First-principles data

crystal, symmetry, case, functional, remark, result
rubidium lithium hafnium sulfide (RbLiHfS3), "Cmcm, orthorhombic", "nitrogen incorporated on the sulfur sublattice (N_S), site 8f at 0 0.38 0.54", DD-RSH-CAM, -, ε(2+/+) − Ev 0.91 eV; Ec − ε(2+/+) 2.21 eV; ε(+/-) − Ev 1.34 eV; Ec − ε(+/-) 1.79 eV
thorium ruthenium hydride (ThRuH3), "Cmcm, orthorhombic", -, r2SCAN, -, principal component of the electric field gradient at the thorium site -9.79 ×10²¹ V/m²; (Vxx − Vyy)/Vzz at the Th site 0.54; absolute value of the nuclear quadrupole coupling constant of thorium 736 MHz; Th NQR frequency ν_NQR (highest line) 210 MHz; principal component of the electric field gradient at the ruthenium site 6.00 ×10²¹ V/m²; (Vxx − Vyy)/Vzz at the Ru site 0.25
Na2CuTiO4, P-1, -, r2SCAN+U, -, E_form -2.17 eV/atom
zirconium germanide (Zr2Ge), "P-62m, hexagonal", -, r2SCAN, "metallic, and in good metals electrons carry most of the heat", electronic part of the thermal conductivity at 300 K derived from the electrical resistivity via the W–F law 16 W/m-K; K/μ 1.75; longitudinal speed of sound 5.69 km s⁻¹; transverse elastic wave velocity vt 3.24 km s⁻¹; average acoustic velocity 3.60 km s⁻¹; Debye temperature (ΘD) 392 K; minimum lattice thermal conductivity κ_min 0.91 W/m-K
lanthanum bismuth sulfide (La3Bi2S), "P-3m1, trigonal", -, r2SCAN+rVV10, -, partial DOS of La 5d states at EF per eV and La atom 0.52; partial DOS of La 4f states at EF per eV and La atom 0.10; partial DOS of Bi 6s states at EF per eV and Bi atom 0.003; partial DOS of Bi 6p states at EF per eV and Bi atom 0.11; partial DOS of S 3p states at EF per eV and S atom 0.041
Ir3CoCe2B4C2, "C222, orthorhombic", -, SevenNet-l3i5 (machine-learned potential), -, E_form -0.60 eV/atom
RbNa2Li3P2, R-3m, -, PET-OMAD-S (machine-learned potential), -, C44 18.57 GPa; Poisson's ratio (Hill) 0.258; polycrystalline P-wave velocity 4.367 km s⁻¹; polycrystalline shear wave velocity 2.495 km s⁻¹; θD from elastic constants 291.3 K
NiPd2Fe intermetallic, "P4/mmm, tetragonal", -, LDA (VWN), -, total magnetic moment per atom 1.12 Bohr magnetons per atom